formula & space group & method & result \\
\hline
hexagonal La3SbN & P6_3/mmc & r2SCAN+rVV10 & energy above the hull (EAH) 20 meV/atom; energy of cohesion 5.33 eV atom⁻¹; density of states at the Fermi energy 0.60 per eV per atom; bare linear specific-heat coefficient γb 7.05 mJ/(mol K²); crystal density 7.13 g/cm^3; formation energy per atom including spin-orbit coupling -1.279 eV atom⁻¹ \\
orthorhombic LuFe4Ge2 (lutetium iron germanide) & Pnnm & DFT-r2SCAN & energy above the hull (EAH) 28 meV/atom; energy of cohesion 4.67 eV atom⁻¹; density of states at the Fermi energy 0.45 per eV per atom; bare linear specific-heat coefficient γb 7.35 mJ/(mol K²); crystal density 8.82 g/cm^3 \\